## rhombohedral InAlN2 in R-3m, No. 166
GGA-PBEsol results
lowest q = 0 optical phonon frequency ν_opt (minus sign if imaginary): 184.3 cm^-1
average lattice thermal conductivity at 300 K: 11.28 W m⁻¹ K⁻¹
basal-plane (⊥ c) lattice thermal conductivity at T = 300 K: 11.22 W m⁻¹ K⁻¹
c-axis lattice thermal conductivity at 300 K: 11.40 W m⁻¹ K⁻¹
Tr(κL)/3 at 300 K with zero isotopic mass variance: 11.29 W m⁻¹ K⁻¹